{"formula": "orthorhombic BaEr2CuO5", "sg": "Immm", "xc": "DFT (PBEsol)", "remark": "doubtful: a reported test of magnetic order or of stability may not show what is said of it; another spin order may be lower", "total magnetic moment per formula unit [μB]": 6.06}
{"formula": "chalcopyrite BeGeAs2", "xc": "HSEsol", "total magnetic moment per formula unit [μB]": 0.00}
{"formula": "K2H2C(CO3)", "sg": "Cmcm", "xc": "r2SCAN+rVV10", "total magnetic moment per formula unit [μB]": 0.00}
{"formula": "orthorhombic Ge5C2F2", "sg": "Cmcm", "xc": "r2SCAN+rVV10", "total magnetic moment per formula unit [μB]": 0.00}
{"formula": "D019 Fe3Ge", "sg": "P6_3/mmc", "xc": "DFT (PBE)", "total magnetic moment per formula unit [μB]": 6.42}
{"formula": "orthorhombic V3W", "sg": "Cmcm", "xc": "r2SCAN meta-GGA", "total magnetic moment per formula unit [μB]": 0.00}
{"formula": "hexagonal GaZr4N3", "sg": "P6_3/mmc", "xc": "r2SCAN meta-GGA", "total magnetic moment per formula unit [μB]": 0.00}
{"formula": "orthorhombic Eu3Ti2O5", "sg": "Immm", "xc": "r2SCAN+U", "total magnetic moment per formula unit [μB]": 21.58}
{"formula": "gadolinite (Y2Be2FeSi2O10)", "xc": "HSE06 hybrid DFT", "remark": "the magnetic order is undecided", "total magnetic moment per formula unit [μB]": 4.00}
{"formula": "tetragonal Th3Si2", "sg": "P4/mbm", "xc": "RPBE", "total magnetic moment per formula unit [μB]": 0.00}
{"formula": "rhombohedral ZnSc2SeS3", "sg": "R-3m", "xc": "r2SCAN+D3", "total magnetic moment per formula unit [μB]": 0.00}
{"formula": "Lu3Mn2O7", "sg": "I4/mmm", "xc": "PBE+U", "remark": "another spin order may be lower", "total magnetic moment per formula unit [μB]": 8.95}
{"formula": "Cs2HfI6", "sg": "Fm-3m", "xc": "HSEsol", "total magnetic moment per formula unit [μB]": 0.00}
{"formula": "rhombohedral Sr7CaZr8(BO3)16", "sg": "R-3", "xc": "r2SCAN0", "total magnetic moment per formula unit [μB]": 0.00}
{"formula": "hexagonal ScZrTaB6", "sg": "P-6m2", "xc": "r2SCAN meta-GGA", "total magnetic moment per formula unit [μB]": 0.00}
{"formula": "cubic ErMnCo4", "sg": "F-43m", "xc": "r2SCAN meta-GGA", "remark": "another spin order may be lower", "total magnetic moment per formula unit [μB]": 13.24}